Calculated properties

Hf3PdPt2ZnIn2 [Amm2]
functional: DFT (r2SCAN)
states at the Fermi level per eV per atom of its element (Hf 5d): 0.35
states at the Fermi level per eV per atom of its element (Pd 4d): 0.081
states at the Fermi level per eV per atom of its element (Pt 5d): 0.11
states at the Fermi level per eV per atom of its element (Zn 3d): 0.004
states at the Fermi level per eV per atom of its element (In 5s): 0.014
states at the Fermi level per eV per atom of its element (In 5p): 0.15

HfSiC2 [Pmc21]
functional: evGW0@r2SCAN
calculated band gap: 0.74 eV

TiNb2Mn3 [P4/mmm]
functional: vdW-DF
spin polarisation near the Fermi level: -8.90 %
largest spin moment on one atom: 0.089 μB

CaV<sub>2</sub>O<sub>4</sub> [P2<sub>1</sub>/c, monoclinic]
functional: r2SCAN+U and HSE06
strongest infrared line: 442 cm-1
strongest infrared line's intensity: 1044 km/mol
total infrared intensity: 6159 km/mol
highest polar longitudinal frequency: 728 cm-1